Calculated properties

[PBEsol] Si: the Si(001) surface with 1 Al and 3 H added, structure 387e13: energy relative to the initial configuration = -0.98 eV